CuC3N7H2 (space group P21/c, no. 14) was studied in r2SCAN+rVV10, where its volumetric mass density equals 2.59 g/cm^3, its formation energy with respect to competing phases equals 245 meV per atom and its cohesion energy equals 4.90 eV per atom.